Simulation summary

According to r2SCAN, Rh$_2$RuY$_3$ (P4/mmm, no. 123) has a colour parameter L* of 72, a CIELAB a* of 4, a b* coordinate in CIELAB colour space of 7 and a CIELAB chroma C* of 8.